Calculated properties

[r2SCAN meta-GGA] Sr4Au7Sn9 (P-4m2): calculated energy gap including spin-orbit interaction = 0.00 eV
[r2SCAN meta-GGA] Sc3Pt3Al8 (C2/m): calculated energy gap including spin-orbit interaction = 0.00 eV
[HSE06 hybrid DFT] Cu2Zn0.125Mg0.875SiS4 (Pmn21), random alloy: calculated energy gap including spin-orbit interaction = 2.97 eV, calculated band gap bowing parameter = 0.37 eV
[r²SCAN+rVV10] PdAlTe4 (No. 12): calculated energy gap including spin-orbit interaction = 0.00 eV
[HSE06 hybrid DFT] CuMgSbSe3 (No. 11): calculated energy gap including spin-orbit interaction = 0.00 eV
[r2SCAN meta-GGA] PuAuSbH (No. 129): calculated energy gap including spin-orbit interaction = 0.00 eV
[HSE06 hybrid DFT] GaSnSe2 (No. 140): calculated energy gap including spin-orbit interaction = 0.00 eV
[HSE06 hybrid DFT] SbS (P-3m1): calculated energy gap including spin-orbit interaction = 0.00 eV